Simulation summary

When GaAlSb₂ (#160) is calculated with HSEsol, the net moment per formula unit is 0.00 μB.

We ran PBEsol+SOC on GdHO₂ (#11) (remark: other calculations of this phase find no net moment) and found that its total spin moment is 6.95 μB/formula unit.

We ran r2SCAN+rVV10 on KNaHF (#160) and found that its total magnetic moment is 0.00 μB per formula unit.

When Ru₃Ge (#225) is calculated with DFT (r2SCAN) (remark: another spin order may be lower), the magnetic moment per formula unit is 3.16 μB.

When Fe₃Se₃S (#166) is calculated with hybrid DFT (HSE06) (remark: another spin order may be lower), the net moment per formula unit is 12.00 μB.

We ran DFT (r2SCAN) on LaMg₃As₃ (#160) and found that its total magnetic moment is 0.00 μB/formula unit.

We ran r2SCAN+U on CoMn₂TiO₆ (#146) and found that its total spin moment is 5.0 μB/formula unit.

When Ti₄NbCo₅ (#123) is calculated with DFT (r2SCAN), the magnetic moment per formula unit is 5.46 μB.

We ran DFT (PBE) on LiInS₂ (lithium indium disulfide) (#155) and found that its total spin moment per formula unit is 0.00 μB.

When Ra2Cu2AmNbO8 (P4/mmm) is calculated with r2SCAN+U, the total magnetic moment is 0.00 μB per formula unit.

We ran r2SCAN-L on FeCuSbAsO₆ (#146) (remark: another spin order may be lower) and found that its net moment per formula unit is 3.0 μB.

We ran DFT (r2SCAN) on Nd₂Cu₃Zn₃Ge₃ (#189) (remark: 4f moments left out) and found that its net magnetic moment is 0.00 μB per formula unit.

We ran r2SCAN+rVV10 on Zr₂SnO₅ (#14) and found that its magnetic moment per formula unit is 0.00 μB.

We ran DFT (r2SCAN) on MgMn2Rh2P4 (P21/m) (remark: the magnetic order is undecided) and found that its total magnetic moment is 3.6 μB per formula unit.

When ZrNO₄ (#12) is calculated with r2SCAN+rVV10, the total magnetic moment per formula unit is 0.00 μB.

When MgNiGe3As4 (P-1) is calculated with r2SCAN+rVV10, the magnetic moment per formula unit is 0.00 μB.